DFT results

crystal	symmetry	theory	result
AlY₃	Pmmn	r2SCAN	ΔE_hull 70 meV/atom; cohesion energy 4.17 eV per atom; DOS at the Fermi level 0.92 per eV per atom; unrenormalized Sommerfeld coefficient γ_0 8.72 mJ/(mol K²); crystallographic density D_x 4.43 g/cm3
Al₃W₂Zr₄C₃	C2/c	r2SCAN	ΔE_hull 75 meV/atom; cohesion energy 6.63 eV per atom; DOS at the Fermi level 0.32 per eV per atom; unrenormalized Sommerfeld coefficient γ_0 9.0 mJ/(mol K²); crystallographic density D_x 7.62 g/cm3; energy of formation including the spin-orbit interaction -0.598 eV per atom
Ca4PtAu	C2/c	r2SCAN	ΔE_hull 32 meV/atom; cohesion energy 3.62 eV per atom; DOS at the Fermi level 0.52 per eV per atom; unrenormalized Sommerfeld coefficient γ_0 7.32 mJ/(mol K²); crystallographic density D_x 5.27 g/cm3; energy of formation including the spin-orbit interaction -0.700 eV per atom
AuTi₄SiN₂	P-6m2	r2SCAN	ΔE_hull 67 meV/atom; cohesion energy 5.82 eV per atom; DOS at the Fermi level 0.39 per eV per atom; unrenormalized Sommerfeld coefficient γ_0 7.44 mJ/(mol K²); crystallographic density D_x 7.21 g/cm3; energy of formation including the spin-orbit interaction -1.274 eV per atom
TiZnKSe₃	P2₁/m	r²SCAN+rVV10	ΔE_hull 24 meV/atom; cohesion energy 3.82 eV per atom; DOS at the Fermi level 0.17 per eV per atom; unrenormalized Sommerfeld coefficient γ_0 2.34 mJ/(mol K²); crystallographic density D_x 4.39 g/cm3
In₂Rh₄CrMg	P4/mmm	r2SCAN	ΔE_hull 18 meV/atom; cohesion energy 4.44 eV per atom; DOS at the Fermi level 0.63 per eV per atom; unrenormalized Sommerfeld coefficient γ_0 11.92 mJ/(mol K²); crystallographic density D_x 9.70 g/cm3
Y2Zn5Ga3	Ibam	r2SCAN	ΔE_hull 6 meV/atom; cohesion energy 2.90 eV per atom; DOS at the Fermi level 0.31 per eV per atom; unrenormalized Sommerfeld coefficient γ_0 7.4 mJ/(mol K²); crystallographic density D_x 6.65 g/cm3
Sc₂O₂Te	P6₃/mmc	r2SCAN	ΔE_hull 102 meV/atom; cohesion energy 6.15 eV per atom; DOS at the Fermi level 0.017 per eV per atom; unrenormalized Sommerfeld coefficient γ_0 0.20 mJ/(mol K²); crystallographic density D_x 5.22 g/cm3; energy of formation including the spin-orbit interaction -2.947 eV per atom
Al₁₂CoCr	Amm2	r2SCAN	ΔE_hull 44 meV/atom; cohesion energy 3.79 eV per atom; DOS at the Fermi level 0.22 per eV per atom; unrenormalized Sommerfeld coefficient γ_0 7.3 mJ/(mol K²); crystallographic density D_x 3.44 g/cm3
Ga₂Rh₂CaB	P4/mmm	r2SCAN	ΔE_hull 69 meV/atom; cohesion energy 4.78 eV per atom; DOS at the Fermi level 0.48 per eV per atom; unrenormalized Sommerfeld coefficient γ_0 6.84 mJ/(mol K²); crystallographic density D_x 6.85 g/cm3
Cu₄Pd₇Cr	C2/m	r2SCAN	ΔE_hull 58 meV/atom; cohesion energy 4.06 eV per atom; DOS at the Fermi level 0.57 per eV per atom; unrenormalized Sommerfeld coefficient γ_0 16.2 mJ/(mol K²); crystallographic density D_x 10.52 g/cm3
NbFe4Zn	F-43m	r2SCAN	ΔE_hull 71 meV/atom; cohesion energy 4.42 eV per atom; DOS at the Fermi level 0.41 per eV per atom; unrenormalized Sommerfeld coefficient γ_0 5.88 mJ/(mol K²); crystallographic density D_x 8.20 g/cm3
Sr3AcMn2O8	Amm2	r²SCAN+U	ΔE_hull 0.0 meV/atom; DOS at the Fermi level 0.05 per eV per atom; unrenormalized Sommerfeld coefficient γ_0 1.5 mJ/(mol K²); crystallographic density D_x 6.38 g/cm3; energy of formation including the spin-orbit interaction -2.905 eV per atom
Pd₉MgTe₂	P4/mmm	r2SCAN	ΔE_hull 88 meV/atom; cohesion energy 3.88 eV per atom; DOS at the Fermi level 0.68 per eV per atom; unrenormalized Sommerfeld coefficient γ_0 19.3 mJ/(mol K²); crystallographic density D_x 10.57 g/cm3; energy of formation including the spin-orbit interaction -0.274 eV per atom
SnAg	Cmcm	r2SCAN	ΔE_hull 130 meV/atom; cohesion energy 2.94 eV per atom; DOS at the Fermi level 0.35 per eV per atom; unrenormalized Sommerfeld coefficient γ_0 1.68 mJ/(mol K²); crystallographic density D_x 8.49 g/cm3; energy of formation including the spin-orbit interaction 0.134 eV per atom
VPtTe₅	Cmcm	r²SCAN+rVV10	ΔE_hull 106 meV/atom; cohesion energy 3.68 eV per atom; DOS at the Fermi level 0.35 per eV per atom; unrenormalized Sommerfeld coefficient γ_0 5.74 mJ/(mol K²); crystallographic density D_x 7.82 g/cm3; energy of formation including the spin-orbit interaction -0.300 eV per atom